Simulation summary

Compound, Symmetry, Theory, Magnetic moment [μB/formula unit]
tetragonal barium manganese arsenide, I4/mmm, r²SCAN, 0.00